Computed values

* CsTl4Sb2 (Cmmm, No. 65): r²SCAN+rVV10 formation energy per atom -0.2 eV/atom
* ordered In0.25Ga0.75N (P3m1, No. 156), Mg substituting for Ga, Wyck. 1b, frac. coords. 1/3 2/3 0.26: DFT-HSE06 charge-state transition level (0/−) referenced to the VBM 0.13 eV, charge-state transition level (0/−) under the CBM 1.73 eV
* Pb2Cd3SeTe4 (I4mm, No. 107), at a pressure of 4.5 GPa: SOGGA11 V/N 27 A^3/atom
* CsAcSe2 (P63/mmc), +0.8% biaxial strain in the (11-20) plane: DFT-PBEsol (remark: without LO-TO splitting) highest Γ-point phonon frequency 163 cm-1
* Zn2Al2S2Se3 (P-3m1, No. 164): r²SCAN+D3(BJ) V/N 21 A^3/atom
* Sr3Lu2O6 (I4/mmm, No. 139): DFT-r2SCAN formation energy per atom -3.3 eV/atom
* 1L-ZrSeS/1L-PtSTe: r²SCAN+rVV10 with HSE06 band edges (remark: unreliable, as it has next to no gap) electron barrier from PtSTe into ZrSeS -0.917 eV
* SrAgAsS3 (P213): DFT-r2SCAN theoretical density 3.55 g/cm^3, energy above the convex hull of competing phases -9 meV per atom, E_coh per atom 3.69 eV/atom
* Cs2ZnSn (I4_1/amd, No. 141): DFT-HSE06 calculated electronic band gap 0.3 eV
* BaPd2In5 (Immm, No. 71): DFT-r2SCAN spectral width of the hyperbolic regime 0.00 eV, average interband ε₂ between 800 and 2500 nm 44
* Ca8InN4 (I4/m, No. 87): DFT-r2SCAN formation energy per atom -0.9 eV/atom
* SnGeO3 (R-3, No. 148): r²SCAN and r²SCAN+rVV10 low-frequency dielectric constant 10